DFT results

At the r²SCAN+D3(BJ) level, La2GeCl2 (R-3m) shows an effective mass of electrons of 0.42 mₑ. According to r²SCAN+D4, BiSbIn2O6 (Pmn21) has an effective mass of electrons of 0.67 mₑ. At the r2SCAN level, RbF (No. 160) shows an effective mass of electrons of 0.49 mₑ. At the r2SCAN level, Mn3Rh2Se8 (No. 12) shows an effective mass of electrons of 0.69 mₑ. At the r2SCAN level, Au2AlGaS4 (I-4) shows an effective mass of electrons of 0.14 mₑ. According to r²SCAN+rVV10, Ag2PuCl6 (No. 14) has an effective mass of electrons of 21.00 mₑ. According to r²SCAN+rVV10, Rb2CeSnSe4 (No. 10) has an effective mass of electrons of 17.00 mₑ. According to LDA+U, Cu2GaInO4 (No. 164) has an effective mass of electrons of 0.41 mₑ. At the BLYP level, AuSbF6 (No. 148) shows an effective mass of electrons of 0.65 mₑ. At the r²SCAN+U+rVV10 level, CsCrGe2Br8 (No. 147) shows an effective mass of electrons of 2.20 mₑ. According to PBEsol, Tl4WO5 (No. 79) (remark: doubtful) has an effective mass of electrons of 0.32 mₑ. According to r²SCAN+U, LiBiNiF6 (No. 102) has an effective mass of electrons of 10.00 mₑ.